DFT results

PET-OMat-S (machine-learned potential) gives ZrNiAl in #189 a conventional cell volume (Z = 3) of 144.1 Å³. vdW-DF3-opt1 gives BaLaN in P4/nmm a unit cell volume (6 atoms) of 181.0 Å³ and a volume per atom of 30.16 Å³. r²SCAN+rVV10 gives ZrSnCl₆ in #148 a cell volume (hexagonal axes, 24 atoms) of 646.8 Å³. DFT-HSE06 gives InGa₃Al₂Sb₆ in #8 a unit cell volume (24 atoms) of 721.2 Å³. r²SCAN+U predicts that Ti2Si2O7 in C2/c has a unit cell volume (Z = 4) of 487.5 Å³. SCAN+rVV10 gives Xe in Im-3m a volume of the unit cell of 116.6 Å³, a number of atoms in the cell of 2 and a volume per atom of 58.31 Å³. PET-OMAD-S (machine-learned potential) predicts that IrSnTe₄ in #12 has a volume of the conventional unit cell of 321.2 Å³ and a number of atoms in the cell of 12. PET-OMat-S (machine-learned potential) gives stannite Cu₂CdSiTe₄ in #121 a unit cell volume (16 atoms) of 458.9 Å³ and a volume per atom of 28.68 Å³. r²SCAN+rVV10 predicts that RbCa2InI6 in P21/m has a cell volume V (20 atoms) of 800.2 Å³. DFT-r2SCAN predicts that cubic niobium(III) nitride has a volume of the unit cell (8 atoms) of 85.82 Å³. DFT-PBEsol gives ZrTi₂N₃ in #15 a volume of the unit cell of 245.1 Å³ and a number of atoms in the cell of 24. DFT-HSE06 gives CrF₂ (chromous fluoride) in #14 a conventional cell volume (6 atoms) of 80.28 Å³ and a volume per atom of 13.38 Å³.